First-principles data

Crystal	Space group	Case	Theory	Remark	Result
BaSrCu₂O₄	Amm2, orthorhombic	-	r2SCAN	-	distance to the convex hull 21 meV atom⁻¹; atomisation energy per atom 4.75 eV per atom; crystal density 5.60 g/cc
CsNaCdS2	I-4m2	-	mBEEF	-	formation energy from the elements -1.13 eV per atom
NiMo₆Se₈	P1, triclinic	-	r2SCAN	-	average Bader charge of Ni 0.27 e; average Bader charge of Mo 0.84 e; average Bader charge of Se -0.66 e
Sc₂RhAg	P4/mmm, tetragonal	-	r2SCAN	-	electric field gradient V_zz at Sc -0.41 ×10²¹ V/m²; EFG asymmetry (Sc) 0.00; magnitude of e²qQ/h at the Sc site 2.18 MHz; highest nuclear quadrupole resonance frequency of scandium 0.467 MHz; electric field gradient V_zz at Rh -0.06 ×10²¹ V/m²; EFG asymmetry (Rh) 0.00
Ba₃MgIr₂O₉	P6₃/mmc, hexagonal	(101̄0) face	r2SCAN	-	γ_surf 1.02 J/m^2
Na2PrHoS4	P2/m	-	r2SCAN	-	hole effective mass at 4° from the normal to the bc plane 1.3 m₀; hole effective mass along [010] 1.3 m₀; hole mass 4° off the c-axis 1.4 m₀
CaBi₂O₅	Pbca, orthorhombic	-	r2SCAN	-	compression modulus 81 GPa
CuZnSi₂O₆	C2/c, monoclinic	-	r2SCAN+U	-	paramagnetic Curie–Weiss temperature -3.0 K
La7Ir2Sn2	Imm2	-	r2SCAN	-	calculated band gap with SOC 0.00 eV
Mg₃ZnS₂Se₂	P3m1, trigonal	-	MACE-MPA-0 (machine-learned potential)	-	formation energy from the elements -1.16 eV per atom
SrMg₂As₂	P3̄m1, trigonal	-	r2SCAN+rVV10	-	mean Bader basin volume V_Bader of Sr 19.7 Å^3; mean Bader basin volume V_Bader of Mg 7.0 Å^3; mean Bader basin volume V_Bader of As 45.1 Å^3
In2Ga4PBi5	P3m1	-	PBEsol	without LO-TO splitting	highest Γ-point phonon frequency 313 cm⁻¹